First-principles data

* Si5Ge in I-4m2: GFN1-xTB (tight binding) unit-cell volume (Z = 2) 268.1 Å³
* Y2NBrCl in P3m1: r2SCAN+rVV10 unit-cell volume 106.6 Å³, number of formula units Z 1, volume per atom 21.32 Å³
* NaLi2Ba4AgB4S12 in P2_1: r2SCAN meta-GGA unit-cell volume 1152 Å³, number of atoms in the cell 48
* MoAu7 in Im-3m: MACE-MPA-0 (machine-learned potential) unit-cell volume 290.5 Å³, number of formula units Z 2
* Ga3PAs2 in P3m1: GFN1-xTB (tight binding) unit-cell volume 140.9 Å³, number of formula units Z 1
* SeO3 in P-42_1c: r2SCAN+D3(BJ) unit-cell volume (32 atoms) 467.5 Å³, volume per atom 14.61 Å³
* PbFCl-type BaFBr: DFT-LDA unit-cell volume (6 atoms) 141.7 Å³, volume per atom 23.61 Å³
* Ca8Gd15MnO32 in C2/m: r2SCAN meta-GGA unit-cell volume (Z = 2) 1812 Å³
* BaPr3Ni2O8 in Amm2: PBE+U unit-cell volume 380.8 Å³, number of atoms in the cell 28, volume per atom 13.60 Å³
* Sn3Se2S2 in C2/m: r2SCAN+rVV10 unit-cell volume (14 atoms) 390.2 Å³, volume per atom 27.87 Å³
* YMgAl in P6_3/mmc: r2SCAN meta-GGA unit-cell volume (Z = 2) 137.6 Å³, volume per atom 22.93 Å³
* Mg2CdS2Se in Cmc2_1: r2SCAN meta-GGA unit-cell volume 591.1 Å³, number of atoms in the cell 24